DFT results

* K₂SnP₂ (space group Ibam), gap: HSE06, wavelength: 589, thickness: 500: r2SCAN with independent particles and HSE06's gap, where absorption reaches 1 per μm (remark: by direct transitions alone, 0.32 eV above the indirect gap) threshold energy hν for an absorption coefficient of 1 per micron 2.41 eV
* ThTiO4 (space group I41/amd), gap: HSE06, wavelength: 589, thickness: 500: r2SCAN with independent particles and HSE06's gap, where absorption reaches 1 per μm (remark: by direct transitions alone, 0.36 eV above the indirect gap) threshold energy hν for an absorption coefficient of 1 per micron 5.87 eV
* Sn2Sb2Te5 (space group P-3m1), gap: HSE06, wavelength: 589, thickness: 500: r2SCAN+rVV10 with independent particles and HSE06's gap, where absorption reaches 1 per μm threshold energy hν for an absorption coefficient of 1 per micron 0.54 eV
* RbCd(CO₃)F (space group P6̄c2), gap: HSE06, wavelength: 589, thickness: 500: r2SCAN with independent particles and HSE06's gap, where absorption reaches 1 per μm threshold energy hν for an absorption coefficient of 1 per micron 5.80 eV
* RbCdSb (space group P6̄m2): r2SCAN+rVV10 with independent particles and HSE06's gap, where absorption reaches 1 per μm (remark: by direct transitions alone, 0.15 eV above the indirect gap) threshold energy hν for an absorption coefficient of 1 per micron 0.77 eV
* Cs₂TeI₄ (space group P4/mmm), gap: HSE06, wavelength: 589, thickness: 500: r2SCAN+rVV10 with independent particles and HSE06's gap, where absorption reaches 1 per μm (remark: by direct transitions alone, 1.29 eV above the indirect gap) threshold energy hν for an absorption coefficient of 1 per micron 3.25 eV
* Ga₆S₇ (space group P3̄m1), gap: own, wavelength: 1550, thickness: 500: r2SCAN with independent particles and r2SCAN's gap, where absorption reaches 1 per μm (remark: 1.35 eV above the gap) threshold energy hν for an absorption coefficient of 1 per micron 2.43 eV
* ilmenite-type ZnGeO3 (space group R-3), gap: HSE06, wavelength: 589, thickness: 500: r2SCAN with independent particles and HSE06's gap, where absorption reaches 1 per μm (remark: by direct transitions alone, 0.36 eV above the indirect gap) threshold energy hν for an absorption coefficient of 1 per micron 4.79 eV
* HgSbO₃ (space group P3̄1m): r2SCAN with independent particles and HSE06's gap, where absorption reaches 1 per μm (remark: by direct transitions alone, 0.25 eV above the indirect gap) threshold energy hν for an absorption coefficient of 1 per micron 2.15 eV
* K₂HgSiS₄ (space group I4̄), gap: HSE06, wavelength: 1064, thickness: 500: PBE with independent particles and HSE06's gap, where absorption reaches 1 per μm (remark: by direct transitions alone, 0.23 eV above the indirect gap) threshold energy hν for an absorption coefficient of 1 per micron 3.20 eV
* YP5 (space group P21/m): r2SCAN with independent particles and G0W0's gap, where absorption reaches 1 per μm (remark: by direct transitions alone, 0.62 eV above the indirect gap) threshold energy hν for an absorption coefficient of 1 per micron 1.39 eV
* ThTiBr₄Cl₄ (space group C2): r2SCAN+rVV10 with independent particles and HSE06's gap, where absorption reaches 1 per μm (remark: by direct transitions alone, 0.11 eV above the indirect gap) threshold energy hν for an absorption coefficient of 1 per micron 3.16 eV
* B₂O₃ (space group Fdd2), gap: HSE06, wavelength: 589, thickness: 500: r2SCAN with independent particles and HSE06's gap, where absorption reaches 1 per μm (remark: by direct transitions alone, 0.39 eV above the indirect gap) threshold energy hν for an absorption coefficient of 1 per micron 7.91 eV
* Ca₄TiN₄ (space group P1̄): r2SCAN with independent particles and HSE06's gap, where absorption reaches 1 per μm (remark: by direct transitions alone, 0.46 eV above the indirect gap) threshold energy hν for an absorption coefficient of 1 per micron 2.94 eV
* ThTe₂I₂ (space group C2/m): an independent-particle absorption spectrum (r2SCAN+D4, shifted to HSE06's gap) (remark: by direct transitions alone, 0.54 eV above the indirect gap) threshold energy hν for an absorption coefficient of 1 per micron 2.07 eV
* Rb₃KTe₄ (space group P6̄m2): an independent-particle absorption spectrum (r2SCAN, shifted to HSE06's gap) threshold energy hν for an absorption coefficient of 1 per micron 3.04 eV, ε_∞ (IPA) 4.29, polarization-dependent absorption edge shift 0.73 eV, theoretical absorption onset relative to the band gap 1.94 eV